* P2Pd3S2Se6 [P-3m1]: r2SCAN+rVV10 vibrational contribution to the entropy at 50 K 65 J/(mol K), vibrational contribution to the entropy at 100 K 165 J/(mol K), vibrational contribution to the entropy at 200 K 325 J/(mol K), vibrational contribution to the entropy at 298 K 438 J/(mol K), vibrational contribution to the entropy at 600 K 651 J/(mol K), vibrational contribution to the entropy at 1000 K 814 J/(mol K)